Crystal  Symmetry  Theory  Result
YIrGe₂  Immm  r2SCAN  Y RMS displacement per axis at 0 K 0.040 angstrom; Ir RMS displacement per axis at 0 K 0.029 angstrom; Ge RMS displacement per axis at 0 K 0.040 angstrom
NdNi2Al3  P6/mmm  r2SCAN  Nd RMS displacement per axis at 0 K 0.033 angstrom; Ni RMS displacement per axis at 0 K 0.047 angstrom; Al RMS displacement per axis at 0 K 0.050 angstrom
spinel CdCr₂Se₄  Fd3̄m  r2SCAN  Cd RMS displacement per axis at 0 K 0.042 angstrom; Cr RMS displacement per axis at 0 K 0.042 angstrom; Se RMS displacement per axis at 0 K 0.041 angstrom
Mg₆SeS₅  C2/m  r2SCAN  Mg RMS displacement per axis at 0 K 0.059 angstrom; Se RMS displacement per axis at 0 K 0.041 angstrom; S RMS displacement per axis at 0 K 0.051 angstrom
Ba₃Co₂RuO₉  Cm  r2SCAN+U  Ba RMS displacement per axis at 0 K 0.037 angstrom; Co RMS displacement per axis at 0 K 0.035 angstrom; Ru RMS displacement per axis at 0 K 0.030 angstrom; O RMS displacement per axis at 0 K 0.058 angstrom
ScZr2  Cmcm  r2SCAN  Sc RMS displacement per axis at 0 K 0.049 angstrom; Zr RMS displacement per axis at 0 K 0.039 angstrom
Pd₅AgP  P4/mmm  r2SCAN  Pd RMS displacement per axis at 0 K 0.037 angstrom; Ag RMS displacement per axis at 0 K 0.037 angstrom; P RMS displacement per axis at 0 K 0.048 angstrom
Zn₃P₂S₈  P4̄n2  r2SCAN  Zn RMS displacement per axis at 0 K 0.049 angstrom; P RMS displacement per axis at 0 K 0.047 angstrom; S RMS displacement per axis at 0 K 0.055 angstrom
NaCl·2H2O  P21/c  r2SCAN+rVV10  Na RMS displacement per axis at 0 K 0.073 angstrom; O RMS displacement per axis at 0 K 0.081 angstrom; H RMS displacement per axis at 0 K 0.156 angstrom; Cl RMS displacement per axis at 0 K 0.068 angstrom
Sr₂TiO(PO₄)₂  Cc  r2SCAN  Sr RMS displacement per axis at 0 K 0.043 angstrom; Ti RMS displacement per axis at 0 K 0.039 angstrom; P RMS displacement per axis at 0 K 0.039 angstrom; O RMS displacement per axis at 0 K 0.058 angstrom
ScSbTe3  Pnma  r2SCAN+rVV10  Sc RMS displacement per axis at 0 K 0.050 angstrom; Sb RMS displacement per axis at 0 K 0.047 angstrom; Te RMS displacement per axis at 0 K 0.042 angstrom
Cu₂ZnSnS₄  P4̄2c  r2SCAN  Cu RMS displacement per axis at 0 K 0.053 angstrom; Zn RMS displacement per axis at 0 K 0.048 angstrom; Sn RMS displacement per axis at 0 K 0.038 angstrom; S RMS displacement per axis at 0 K 0.050 angstrom
elpasolite Cs₂NaYF₆  -  r2SCAN  Cs RMS displacement per axis at 0 K 0.045 angstrom; Na RMS displacement per axis at 0 K 0.065 angstrom; Y RMS displacement per axis at 0 K 0.039 angstrom; F RMS displacement per axis at 0 K 0.074 angstrom
ZnSnSbP  I2₁2₁2₁  r2SCAN+rVV10  Zn RMS displacement per axis at 0 K 0.049 angstrom; Sn RMS displacement per axis at 0 K 0.039 angstrom; Sb RMS displacement per axis at 0 K 0.039 angstrom; P RMS displacement per axis at 0 K 0.051 angstrom
Mn5Si3-type Zr₅Si₃  -  r2SCAN  Zr RMS displacement per axis at 0 K 0.035 angstrom; Si RMS displacement per axis at 0 K 0.048 angstrom
MnGaGe  P4/nmm  r2SCAN  Mn RMS displacement per axis at 0 K 0.045 angstrom; Ga RMS displacement per axis at 0 K 0.046 angstrom; Ge RMS displacement per axis at 0 K 0.043 angstrom
Hf₂Te  C2/m  r2SCAN  Hf RMS displacement per axis at 0 K 0.031 angstrom; Te RMS displacement per axis at 0 K 0.035 angstrom
CdBe₄Te₅  I4̄m2  r2SCAN+rVV10  Cd RMS displacement per axis at 0 K 0.045 angstrom; Be RMS displacement per axis at 0 K 0.071 angstrom; Te RMS displacement per axis at 0 K 0.038 angstrom
ScSe₂  C2/m  r2SCAN  Sc RMS displacement per axis at 0 K 0.048 angstrom; Se RMS displacement per axis at 0 K 0.042 angstrom
Na2PtO3  Fddd  r2SCAN  Na RMS displacement per axis at 0 K 0.058 angstrom; Pt RMS displacement per axis at 0 K 0.025 angstrom; O RMS displacement per axis at 0 K 0.052 angstrom
Ba₃Al₂As₄  Pnma  r2SCAN+rVV10  Ba RMS displacement per axis at 0 K 0.042 angstrom; Al RMS displacement per axis at 0 K 0.053 angstrom; As RMS displacement per axis at 0 K 0.044 angstrom
BaSr₂Si₃O₉  P1̄  r2SCAN  Ba RMS displacement per axis at 0 K 0.041 angstrom; Sr RMS displacement per axis at 0 K 0.041 angstrom; Si RMS displacement per axis at 0 K 0.043 angstrom; O RMS displacement per axis at 0 K 0.059 angstrom
YInTeSe  R3m  r2SCAN+rVV10  Y RMS displacement per axis at 0 K 0.043 angstrom; In RMS displacement per axis at 0 K 0.055 angstrom; Te RMS displacement per axis at 0 K 0.041 angstrom; Se RMS displacement per axis at 0 K 0.046 angstrom
ZrVGe  I4/mmm  r2SCAN  Zr RMS displacement per axis at 0 K 0.034 angstrom; V RMS displacement per axis at 0 K 0.041 angstrom; Ge RMS displacement per axis at 0 K 0.036 angstrom
Mg₂PdO₄  Cmmm  r2SCAN  Mg RMS displacement per axis at 0 K 0.050 angstrom; Pd RMS displacement per axis at 0 K 0.029 angstrom; O RMS displacement per axis at 0 K 0.051 angstrom
Ti₃O  P3̄1c  r2SCAN  Ti RMS displacement per axis at 0 K 0.040 angstrom; O RMS displacement per axis at 0 K 0.052 angstrom
BaCaSn  P4/nmm  r2SCAN  Ba RMS displacement per axis at 0 K 0.047 angstrom; Ca RMS displacement per axis at 0 K 0.055 angstrom; Sn RMS displacement per axis at 0 K 0.043 angstrom
leningradite (PbCu₃V₂O₈Cl₂)  -  r2SCAN  Pb RMS displacement per axis at 0 K 0.039 angstrom; Cu RMS displacement per axis at 0 K 0.044 angstrom; V RMS displacement per axis at 0 K 0.038 angstrom; O RMS displacement per axis at 0 K 0.060 angstrom; Cl RMS displacement per axis at 0 K 0.062 angstrom
ZrV₂Se₄  Cm  r2SCAN  Zr RMS displacement per axis at 0 K 0.038 angstrom; V RMS displacement per axis at 0 K 0.045 angstrom; Se RMS displacement per axis at 0 K 0.040 angstrom
pyrite-type GeN2  Pa-3  r2SCAN  Ge RMS displacement per axis at 0 K 0.031 angstrom; N RMS displacement per axis at 0 K 0.044 angstrom
PtGeO₄  C2/m  r2SCAN+rVV10  Pt RMS displacement per axis at 0 K 0.026 angstrom; Ge RMS displacement per axis at 0 K 0.035 angstrom; O RMS displacement per axis at 0 K 0.049 angstrom
CaCuF₄  I4/mcm  r2SCAN  Ca RMS displacement per axis at 0 K 0.047 angstrom; Cu RMS displacement per axis at 0 K 0.043 angstrom; F RMS displacement per axis at 0 K 0.063 angstrom